[PBEsol+DMFT at 600 K with a fixed double counting] Ga4Mn (space group Im-3m, cubic), double counting: fixed, kelvin: 600: magnetic-ion PDOS normalized to the total DOS at the poorer DMFT gap edge (0 when the gap is absent or determined by a wide band) = 0.0 %, average long-lived magnetic moment of the Mn atoms from DMFT = 0.7 μB
[PBEsol+DMFT at 600 K] MnB2O4 (space group C2/c), double counting: following, kelvin: 600: magnetic-ion PDOS normalized to the total DOS at the poorer DMFT gap edge (0 when the gap is absent or determined by a wide band) = 61 %, average long-lived magnetic moment of the Mn atoms from DMFT = 4.9 μB
[PBEsol+DMFT at 600 K] Li2CoSiO4 (space group I-42m), double counting: following, kelvin: 600: magnetic-ion PDOS normalized to the total DOS at the poorer DMFT gap edge (0 when the gap is absent or determined by a wide band) = 77 %, average long-lived magnetic moment of the Co atoms from DMFT = 2.9 μB
[PBEsol+DMFT at 600 K with a fixed double counting] Ag2CoTe2 (space group Ibam), double counting: fixed, kelvin: 600: magnetic-ion PDOS normalized to the total DOS at the poorer DMFT gap edge (0 when the gap is absent or determined by a wide band) = 0.0 %